{"compound": "tetragonal Y2IrAu3Al4", "space_group": "P-4m2, #115", "method": "DFT-r2SCAN", "EFG V_zz (Y) [×10²¹ V/m²]": 3.03, "asymmetry parameter of the electric field gradient at Y": 0.56}
{"compound": "monoclinic CsC2AsH6Se2", "space_group": "C2/c, #15", "method": "DFT-r2SCAN", "EFG V_zz (Cs) [×10²¹ V/m²]": 1.96, "asymmetry parameter of the electric field gradient at Cs": 0.97, "unsigned quadrupole coupling constant (QCC) of Cs [MHz]": 0.162, "highest-frequency Cs NQR line [MHz]": 0.031, "EFG V_zz (C) [×10²¹ V/m²]": 1.56, "asymmetry parameter of the electric field gradient at C": 0.15}
{"compound": "monoclinic CdGaBrCl4", "space_group": "C2/m, #12", "method": "r²SCAN+rVV10", "EFG V_zz (Br) [×10²¹ V/m²]": -30.5, "asymmetry parameter of the electric field gradient at Br": 0.06, "unsigned quadrupole coupling constant (QCC) of Br [MHz]": 228, "highest-frequency Br NQR line [MHz]": 114}
{"compound": "orthorhombic MnSbSe2Br", "space_group": "Pnma, #62", "method": "r²SCAN+rVV10", "EFG V_zz (Mn) [×10²¹ V/m²]": -1.45, "asymmetry parameter of the electric field gradient at Mn": 0.77, "unsigned quadrupole coupling constant (QCC) of Mn [MHz]": 11.6, "highest-frequency Mn NQR line [MHz]": 3.18, "EFG V_zz (Sb) [×10²¹ V/m²]": -17.6, "asymmetry parameter of the electric field gradient at Sb": 0.06}
{"compound": "orthorhombic ScRhAs", "space_group": "Pnma, #62", "method": "DFT-r2SCAN", "EFG V_zz (As) [×10²¹ V/m²]": -3.20, "asymmetry parameter of the electric field gradient at As": 0.77, "unsigned quadrupole coupling constant (QCC) of As [MHz]": 24.1, "highest-frequency As NQR line [MHz]": 13.2}
{"compound": "CaPt2Zn9", "space_group": "I41/amd", "method": "DFT-r2SCAN", "EFG V_zz (Ca) [×10²¹ V/m²]": 0.08, "asymmetry parameter of the electric field gradient at Ca": 0.00, "unsigned quadrupole coupling constant (QCC) of Ca [MHz]": 0.075, "highest-frequency Ca NQR line [MHz]": 0.016}
{"compound": "Sr6Ca2Mn5Fe3O24", "space_group": "P2", "method": "r²SCAN+U", "EFG V_zz (Ca) [×10²¹ V/m²]": -1.12, "asymmetry parameter of the electric field gradient at Ca": 0.19, "unsigned quadrupole coupling constant (QCC) of Ca [MHz]": 1.11, "highest-frequency Ca NQR line [MHz]": 0.236}
{"compound": "monoclinic KAuPTe3", "space_group": "C2/m, #12", "method": "r²SCAN+rVV10", "EFG V_zz (K) [×10²¹ V/m²]": -0.90, "asymmetry parameter of the electric field gradient at K": 0.43, "unsigned quadrupole coupling constant (QCC) of K [MHz]": 1.31, "highest-frequency K NQR line [MHz]": 0.673, "EFG V_zz (P) [×10²¹ V/m²]": -2.26, "asymmetry parameter of the electric field gradient at P": 0.56}
{"compound": "orthorhombic CaYAuTe2Se", "space_group": "Cmcm, #63", "method": "r²SCAN+rVV10", "EFG V_zz (Ca) [×10²¹ V/m²]": -1.00, "asymmetry parameter of the electric field gradient at Ca": 0.07, "unsigned quadrupole coupling constant (QCC) of Ca [MHz]": 0.990, "highest-frequency Ca NQR line [MHz]": 0.212, "EFG V_zz (Y) [×10²¹ V/m²]": -2.04, "asymmetry parameter of the electric field gradient at Y": 0.56}
{"compound": "cubic Sc12Co6Bi", "space_group": "Im-3, #204", "method": "DFT-r2SCAN", "EFG V_zz (Sc) [×10²¹ V/m²]": -2.59, "asymmetry parameter of the electric field gradient at Sc": 0.20, "unsigned quadrupole coupling constant (QCC) of Sc [MHz]": 13.8, "highest-frequency Sc NQR line [MHz]": 2.94, "EFG V_zz (Co) [×10²¹ V/m²]": 6.54, "asymmetry parameter of the electric field gradient at Co": 0.41}
{"compound": "hexagonal Hg3InAsSCl4", "space_group": "P63mc, #186", "method": "r²SCAN+rVV10", "EFG V_zz (In) [×10²¹ V/m²]": 8.29, "asymmetry parameter of the electric field gradient at In": 0.00, "unsigned quadrupole coupling constant (QCC) of In [MHz]": 155, "highest-frequency In NQR line [MHz]": 25.8, "EFG V_zz (As) [×10²¹ V/m²]": -4.56, "asymmetry parameter of the electric field gradient at As": 0.00}
{"compound": "CaY3Co8P8", "space_group": "P4/mmm", "method": "DFT-r2SCAN", "EFG V_zz (Ca) [×10²¹ V/m²]": -0.88, "asymmetry parameter of the electric field gradient at Ca": 0.00, "unsigned quadrupole coupling constant (QCC) of Ca [MHz]": 0.871, "highest-frequency Ca NQR line [MHz]": 0.187}
{"compound": "Sn3S2Cl2", "space_group": "C2/m", "method": "r²SCAN+rVV10", "EFG V_zz (S) [×10²¹ V/m²]": -2.92, "asymmetry parameter of the electric field gradient at S": 0.46, "unsigned quadrupole coupling constant (QCC) of S [MHz]": 4.90, "highest-frequency S NQR line [MHz]": 2.54, "EFG V_zz (Cl) [×10²¹ V/m²]": -5.86, "asymmetry parameter of the electric field gradient at Cl": 0.28}
{"compound": "monoclinic TlScGeSe3", "space_group": "P21/m, #11", "method": "r²SCAN+rVV10", "EFG V_zz (Tl) [×10²¹ V/m²]": -10.8, "asymmetry parameter of the electric field gradient at Tl": 0.74, "EFG V_zz (Sc) [×10²¹ V/m²]": -0.24, "asymmetry parameter of the electric field gradient at Sc": 0.43, "unsigned quadrupole coupling constant (QCC) of Sc [MHz]": 1.30, "highest-frequency Sc NQR line [MHz]": 0.274}
{"compound": "trigonal YAgGa2Al2", "space_group": "P-3m1, #164", "method": "DFT-r2SCAN", "EFG V_zz (Y) [×10²¹ V/m²]": 0.32, "asymmetry parameter of the electric field gradient at Y": 0.00, "EFG V_zz (Ag) [×10²¹ V/m²]": -2.23, "asymmetry parameter of the electric field gradient at Ag": 0.00, "EFG V_zz (Ga) [×10²¹ V/m²]": 7.62, "asymmetry parameter of the electric field gradient at Ga": 0.00}
{"compound": "rhombohedral NaCd6F12", "space_group": "R-3, #148", "method": "DFT-r2SCAN", "EFG V_zz (Na) [×10²¹ V/m²]": 1.30, "asymmetry parameter of the electric field gradient at Na": 0.00, "unsigned quadrupole coupling constant (QCC) of Na [MHz]": 3.26, "highest-frequency Na NQR line [MHz]": 1.63, "EFG V_zz (Cd) [×10²¹ V/m²]": 2.44, "asymmetry parameter of the electric field gradient at Cd": 0.72}